I4BrCl (C2)
functional: rVV10
V/N: 38.4 Å3/atom

RbGaCl₄ (Pnma)
functional: r2SCAN+rVV10
remark: has imaginary modes
most negative phonon frequency: -27 cm-1
upper limit of the phonon spectrum: 410 cm-1
maximum longitudinal phonon frequency at the Gamma point: 410 cm-1

Pd2Au3Zn4 (C2/m)
functional: DFT-r2SCAN
unscreened Drude ħω_p: 7.35 eV
minimum principal-axis bare plasma energy ħω_p,min: 6.37 eV
−ε′/ε″ (633 nm): 1.5
solar absorptance of an opaque sample: 26 %
luminous transmittance T_lum for a 10 nm thin film: 43 %
spectral extent of optical hyperbolicity: 0.00 eV

perovskite SrCeO₃
functional: DFT-r2SCAN
static dielectric constant: 27.4